First-principles data

| crystal | symmetry | functional | result |
|---|---|---|---|
| Ti3TaN4 | Pm-3m | r²SCAN | unit-cell volume 78.40 Å³; number of atoms in the cell 8; volume per atom 9.800 Å³ |
| orthorhombic NbMoSi₂ | Imm2 | PET-OMat-S (machine-learned potential) | unit-cell volume 128.6 Å³; number of atoms in the cell 8 |
| tetragonal Ta₂CoC₂ | P4/mnc | PBE | unit-cell volume (Z = 4) 212.0 Å³; volume per atom 10.60 Å³ |
| orthorhombic SiGe | Pmma | optB88-vdW | unit-cell volume 88.37 Å³; number of formula units Z 2 |
| orthorhombic TaRhPdAg | Pmmm | HSE06 | unit-cell volume 62.07 Å³; number of formula units Z 1 |
| orthorhombic Sr₄AlTaO₈ | Cmmm | r²SCAN | unit-cell volume (Z = 2) 378.8 Å³ |
| Sr4Ir2Pt2C3N | Fmmm | r²SCAN+SOC | unit-cell volume 937.2 Å³; number of atoms in the cell 48 |
| orthorhombic LaPt₂ZnAg | F222 | HSE12 | unit-cell volume 405.1 Å³; number of atoms in the cell 20; volume per atom 20.26 Å³ |
| Ga4NAs3 | Cmmm | LDA | unit-cell volume 261.0 Å³; number of formula units Z 2 |
| orthorhombic TiZr₂O₆ | C222 | PBEsol | unit-cell volume 417.7 Å³; number of formula units Z 2 |
| hexagonal CeB₃N₄ | P6̄2c | PBE | unit-cell volume 144.2 Å³; number of formula units Z 2; volume per atom 9.010 Å³ |
| monoclinic In₃Ga₃Al₂P₈ | C2 | PBE | unit-cell volume 728.8 Å³; number of atoms in the cell 32 |
| cubic CaTaSbO₆ | F4̄3m | LDA+U | unit-cell volume 471.6 Å³; number of atoms in the cell 36 |
| trigonal AlSc₂N₃ | P3̄m1 | PBE | unit-cell volume 63.08 Å³; number of atoms in the cell 6 |
| tetragonal Pt₈Al₂Te | P4/mmm | SevenNet-0 (machine-learned potential) | unit-cell volume (Z = 1) 183.8 Å³; volume per atom 16.71 Å³ |
| tetragonal AlCu | P4/mmm | r²SCAN | unit-cell volume (Z = 1) 25.98 Å³ |